First-principles data

Task: estimate the HSE06 hybrid DFT result for cubic Fr₂LiScF₆ (space group Fm3̄m).
Answer: calculated direct gap E_g^dir 8.81 eV, calculated band gap with SOC 8.07 eV and calculated minimum direct band gap with spin-orbit coupling 8.07 eV